Computed values

Ti2ZrPd4Ge2Si2 (No. 71)
functional: HSE06 hybrid DFT
density of states within about 0.4 eV of the Fermi level: 0.325 states/eV per atom

Cr3AgSe8 (No. 12), nonmagnetic calculation
functional: DFT (PBEsol)
density of states within about 0.4 eV of the Fermi level: 0.761 states/eV per atom
energy relative to the ferromagnetic start: 254.4 meV per Cr atom

In4HgS3 (No. 13)
functional: r2SCAN meta-GGA
density of states within about 0.4 eV of the Fermi level: 0.260 states/eV per atom

Sc5HfN5 (C2/m)
functional: r2SCAN meta-GGA
density of states within about 0.4 eV of the Fermi level: 0.279 states/eV per atom

ZrIr2SiGe (I4mm), -4.5% uniaxial strain along [001]
functional: r2SCAN meta-GGA
density of states within about 0.4 eV of the Fermi level: 0.359 states/eV per atom
energy relative to the unstrained cell: 31.32 meV/atom
uniaxial stress, positive in tension: -14.00 GPa

TaPd (P4/nmm), Ga substituting for Ta, 1 in 16
functional: r²SCAN+SOC
density of states within about 0.4 eV of the Fermi level: 0.478 states/eV per atom

Chevrel-phase YMo6S8 (R-3)
functional: HSE06 hybrid DFT
density of states within about 0.4 eV of the Fermi level: 0.303 states/eV per atom

Pt9AlGa2 (No. 164)
functional: AM05
density of states within about 0.4 eV of the Fermi level: 0.578 states/eV per atom
energy of mixing from Pt3Al and Pt3Ga in the Pm-3m structure: 0.477 meV/atom

Ta2Nb3TiC6 (P3m1)
functional: r2SCAN meta-GGA
density of states within about 0.4 eV of the Fermi level: 0.324 states/eV per atom

TiMo3S2Se6 (No. 156), Ta_Mo (site 2 of 3), 1 in every 12 substituted
functional: r²SCAN+rVV10
density of states within about 0.4 eV of the Fermi level: 0.209 states/eV per atom

BaCu2O3 (No. 65)
functional: DFT-LDA
density of states within about 0.4 eV of the Fermi level: 0.303 states/eV per atom

MoReTe4 (No. 59)
functional: TM
density of states within about 0.4 eV of the Fermi level: 0.388 states/eV per atom

Fe5Al3 (Im-3m), neutral Fe vacancy (next to 8 Fe), 32-atom cell
functional: BEEF-vdW
density of states within about 0.4 eV of the Fermi level: 0.944 states/eV per atom
spin polarisation near the Fermi level: -29.91 %
net spin moment of the cell: 28.52 μB
largest spin moment on one atom: 2.514 μB

Pt3PdCoNiSi3Ge3 (No. 6), (1,1) superlattice
functional: DFT (PBEsol)
density of states within about 0.4 eV of the Fermi level: 0.191 states/eV per atom

Rb2MoBr5I (No. 107), neutral I_Br (5-fold site), 36 atoms/cell
functional: DFT (PBEsol)
density of states within about 0.4 eV of the Fermi level: 0.393 states/eV per atom
spin polarisation near the Fermi level: 98.01 %
net spin moment of the cell: 8 μB
largest spin moment on one atom: 1.575 μB

Ba2Pt3ZnSi4 (No. 115), neutral Zn_Pt (5-fold site), 30 atoms/cell
functional: r²SCAN+D3(BJ)-ATM
density of states within about 0.4 eV of the Fermi level: 0.416 states/eV per atom